1. ordered In0.8Ga0.2N (#82): PET-OMat-S (machine-learned potential) elastic stiffness coefficient c44 90.25 GPa, Poisson's ratio from the Hill-averaged bulk and shear moduli 0.286, estimated Vickers hardness (empirical correlation) 9.553 GPa, longitudinal sound velocity v_l (polycrystalline) 5.666 km/s, transverse sound velocity v_t of the polycrystalline aggregate 3.102 km/s, θ_D from the mean sound velocity 416.4 K
2. Pt3Cd (#187): PET-OMat-S (machine-learned potential) elastic stiffness coefficient c44 31.10 GPa, Poisson's ratio from the Hill-averaged bulk and shear moduli 0.396, longitudinal sound velocity v_l (polycrystalline) 3.697 km/s, transverse sound velocity v_t of the polycrystalline aggregate 1.532 km/s, θ_D from the mean sound velocity 202.8 K
3. ordered MgW0.5Mo0.5 (#99): MACE-MPA-0 (machine-learned potential) elastic stiffness coefficient c44 33.03 GPa, Poisson's ratio from the Hill-averaged bulk and shear moduli 0.310, longitudinal sound velocity v_l (polycrystalline) 4.541 km/s, transverse sound velocity v_t of the polycrystalline aggregate 2.383 km/s, θ_D from the mean sound velocity 302.4 K
4. BaSrCu2P2 (P-3m1): PET-OMAD-S (machine-learned potential) elastic stiffness coefficient c44 39.67 GPa, Poisson's ratio from the Hill-averaged bulk and shear moduli 0.233, longitudinal sound velocity v_l (polycrystalline) 4.716 km/s, transverse sound velocity v_t of the polycrystalline aggregate 2.784 km/s, θ_D from the mean sound velocity 331.4 K
5. Ba2CaRuSe6 (#87): SevenNet-l3i5 (machine-learned potential) elastic stiffness coefficient c44 10.28 GPa, Poisson's ratio from the Hill-averaged bulk and shear moduli 0.362, longitudinal sound velocity v_l (polycrystalline) 3.351 km/s, transverse sound velocity v_t of the polycrystalline aggregate 1.556 km/s, θ_D from the mean sound velocity 171.1 K
6. Pd5Cu2Sb (I4/mmm): SevenNet-0 (machine-learned potential) (remark: doubtful: it relaxed to a cell whose proportions differ from the given one's by over 8%) elastic stiffness coefficient c44 69.84 GPa, Poisson's ratio from the Hill-averaged bulk and shear moduli 0.398, longitudinal sound velocity v_l (polycrystalline) 4.415 km/s, transverse sound velocity v_t of the polycrystalline aggregate 1.819 km/s, θ_D from the mean sound velocity 248.1 K
7. Cs2K2ZnAs2 (#166): SevenNet-0 (machine-learned potential) elastic stiffness coefficient c44 5.01 GPa, Poisson's ratio from the Hill-averaged bulk and shear moduli 0.282, longitudinal sound velocity v_l (polycrystalline) 2.519 km/s, transverse sound velocity v_t of the polycrystalline aggregate 1.388 km/s, θ_D from the mean sound velocity 131.0 K
8. Pd5Ga (P-62m): PET-MAD-S 1.6 (machine-learned potential) elastic stiffness coefficient c44 20.71 GPa, Poisson's ratio from the Hill-averaged bulk and shear moduli 0.422, longitudinal sound velocity v_l (polycrystalline) 4.142 km/s, transverse sound velocity v_t of the polycrystalline aggregate 1.520 km/s, θ_D from the mean sound velocity 209.4 K
9. Zn5STe4 (I-4): PET-MAD-S 1.6 (machine-learned potential) elastic stiffness coefficient c44 35.10 GPa, Poisson's ratio from the Hill-averaged bulk and shear moduli 0.280, longitudinal sound velocity v_l (polycrystalline) 3.964 km/s, transverse sound velocity v_t of the polycrystalline aggregate 2.190 km/s, θ_D from the mean sound velocity 243.7 K
10. LiGeP (#156): PET-OMat-S+D3(BJ) (machine-learned potential) elastic stiffness coefficient c44 11.59 GPa, Poisson's ratio from the Hill-averaged bulk and shear moduli 0.276, longitudinal sound velocity v_l (polycrystalline) 4.692 km/s, transverse sound velocity v_t of the polycrystalline aggregate 2.608 km/s, θ_D from the mean sound velocity 331.2 K
11. Ti8Fe6IrPt (#139): PET-OMat-S (machine-learned potential) elastic stiffness coefficient c44 68.52 GPa, Poisson's ratio from the Hill-averaged bulk and shear moduli 0.330, longitudinal sound velocity v_l (polycrystalline) 5.708 km/s, transverse sound velocity v_t of the polycrystalline aggregate 2.873 km/s, θ_D from the mean sound velocity 402.4 K
12. Fe3Cu2 (R-3m): MACE-MPA-0 (machine-learned potential) (remark: not the ground state) elastic stiffness coefficient c44 28.77 GPa, Poisson's ratio from the Hill-averaged bulk and shear moduli 0.397, longitudinal sound velocity v_l (polycrystalline) 4.246 km/s, transverse sound velocity v_t of the polycrystalline aggregate 1.758 km/s, θ_D from the mean sound velocity 259.7 K
13. YTlSeTe (P-6m2): PET-OMAD-S (machine-learned potential) elastic stiffness coefficient c44 23.30 GPa, Poisson's ratio from the Hill-averaged bulk and shear moduli 0.274, longitudinal sound velocity v_l (polycrystalline) 3.076 km/s, transverse sound velocity v_t of the polycrystalline aggregate 1.716 km/s, θ_D from the mean sound velocity 182.5 K
14. CuZnHgBSe4 (#82): PET-OMAD-S (machine-learned potential) elastic stiffness coefficient c44 37.09 GPa, Poisson's ratio from the Hill-averaged bulk and shear moduli 0.322, longitudinal sound velocity v_l (polycrystalline) 4.059 km/s, transverse sound velocity v_t of the polycrystalline aggregate 2.078 km/s, θ_D from the mean sound velocity 253.4 K
15. tristrontium aluminate (#167): MACE-MPA-0 (machine-learned potential) elastic stiffness coefficient c44 14.23 GPa, Poisson's ratio from the Hill-averaged bulk and shear moduli 0.350, longitudinal sound velocity v_l (polycrystalline) 4.948 km/s, transverse sound velocity v_t of the polycrystalline aggregate 2.378 km/s, θ_D from the mean sound velocity 318.1 K
16. MgY2Ag (Fm-3m): N12 elastic stiffness coefficient c44 31.13 GPa, Poisson's ratio from the Hill-averaged bulk and shear moduli 0.314, longitudinal sound velocity v_l (polycrystalline) 3.913 km/s, transverse sound velocity v_t of the polycrystalline aggregate 2.036 km/s, θ_D from the mean sound velocity 232.1 K